Computed values

According to PBE, hexagonal Pt2In (space group P63/mmc) has a ρ_calc of 16.09 g/cc, a formation energy ΔE_cp relative to the most competing phases of 91 meV/atom, a cohesive energy (E_coh) of 4.79 eV/atom and a DOS at the Fermi level of 0.26 per eV per atom. According to r2SCAN+rVV10, orthorhombic MgSe2 (space group Pnnm) has a ρ_calc of 4.41 g/cc, a formation energy ΔE_cp relative to the most competing phases of 44 meV/atom and a cohesive energy (E_coh) of 3.37 eV/atom. At the PBE level, Li2BaZnSbAs (space group C2/m) (no spin) shows a ρ_calc of 4.78 g/cc and a cohesive energy (E_coh) of 2.68 eV/atom. At the r2SCAN level, SiOS (space group P212121) shows a ρ_calc of 2.37 g/cc, a formation energy ΔE_cp relative to the most competing phases of 89 meV/atom and a cohesive energy (E_coh) of 5.29 eV/atom. According to r2SCAN+rVV10, rhombohedral NaSiBO4 (space group R3c) has a ρ_calc of 2.25 g/cc, a formation energy ΔE_cp relative to the most competing phases of 101 meV/atom and a cohesive energy (E_coh) of 6.04 eV/atom. At the r2SCAN level, rhombohedral TlScTe2 (space group R-3m) shows a ρ_calc of 6.57 g/cc, a formation energy ΔE_cp relative to the most competing phases of -56 meV/atom and a cohesive energy (E_coh) of 3.75 eV/atom. At the r2SCAN level, NaIrSn4 (space group I4/mcm) shows a ρ_calc of 7.75 g/cc, a cohesive energy (E_coh) of 3.72 eV/atom and a DOS at the Fermi level of 0.22 per eV per atom. At the r2SCAN level, tetragonal Zr8Rh9Sb9 (space group I-4m2) shows a ρ_calc of 8.19 g/cc, a formation energy ΔE_cp relative to the most competing phases of 107 meV/atom, a cohesive energy (E_coh) of 5.50 eV/atom and a DOS at the Fermi level of 0.36 per eV per atom. According to r2SCAN, orthorhombic ThBN (space group Cmcm) has a ρ_calc of 10.56 g/cc, a cohesive energy (E_coh) of 6.98 eV/atom and a DOS at the Fermi level of 0.267 per eV per atom. According to r2SCAN+U+rVV10, monoclinic CoIBr (space group Cc) has a ρ_calc of 4.54 g/cc and a formation energy ΔE_cp relative to the most competing phases of 33 meV/atom. According to r2SCAN+U, Mn4F11 (space group P-1) has a ρ_calc of 3.68 g/cc. According to r2SCAN, cubic Li2AlGe (space group F-43m) has a ρ_calc of 2.94 g/cc, a cohesive energy (E_coh) of 2.78 eV/atom and a DOS at the Fermi level of 0.58 per eV per atom.